r²SCAN+rVV10 run on silicon yttrium oxynitride glass (Y/(Si+Y) = 0.09, N/(N+O) = 0.17) (remark: a learned potential made the glass) finished: Cahill-Pohl minimum thermal conductivity at 300 K = 1.1 W/(m K), Cahill-Pohl minimum thermal conductivity at high temperature = 1.4 W/(m K), longitudinal speed of sound = 6.46 km/s, transverse speed of sound = 3.83 km/s
r²SCAN run on C2La2Te [C2/c, #15] finished: states at the Fermi level per eV per atom of its element (La 5d) = 0.22, states at the Fermi level per eV per atom of its element (La 4f) = 0.050, states at the Fermi level per eV per atom of its element (C 2p) = 0.13, states at the Fermi level per eV per atom of its element (Te 5s) = 0.001, states at the Fermi level per eV per atom of its element (Te 5p) = 0.030
r²SCAN+rVV10 run on C6H18Cl2N6Pt [P21/c] finished: energy above hull = 145 meV/atom, cohesive energy = 4.08 eV/atom, density = 2.42 g/cm³, formation energy with spin-orbit coupling = -0.263 eV/atom
r²SCAN+rVV10 run on Ga2HgS3Te [P1, #1] finished: electron mass (at 9° from [1−10]) = 0.16 m_e, electron mass (at 7° from [11−1]) = 0.19 m_e, electron mass (at 17° from [111]) = 0.29 m_e